Calculated properties

orthorhombic Bi₆Cu₃IS₁₀ (space group No. 62) by BLYP (remark: it relaxed far from the starting structure) → conventional cell volume 2206 Å³, number of formula units Z 4
tetragonal Co₃MoRu₃Ta (space group No. 99) by r2SCAN → unit cell volume 103.3 Å³, number of atoms in the cell 8
monoclinic AlAs₂GaIn₂Sb₂ (space group No. 6) by PET-OMat-S (machine-learned potential) → unit-cell volume 237.8 Å³, number of atoms in the cell 8, volume per atom 29.72 Å³
tetragonal Ga₆LiNi (space group No. 123) by optPBE-vdW → unit cell volume 145.5 Å³, number of formula units Z 1
Ba2YO3F (space group P4/nmm) by SevenNet-l3i5+D3(BJ) (machine-learned potential) → cell volume V 265.6 Å³, number of formula units Z 2
cubic HfO₆PbSr₂ (space group No. 225) by optB88-vdW → conventional cell volume (Z = 4) 596.5 Å³
monoclinic GePd₂Pt₂Si₃ (space group No. 6) by PET-OMat-S (machine-learned potential) → volume of the unit cell (8 atoms) 125.0 Å³
Mo6AgS8 (space group R-3) by PET-MAD-S 1.6 (machine-learned potential) → unit cell volume (hexagonal axes, 45 atoms) 839.5 Å³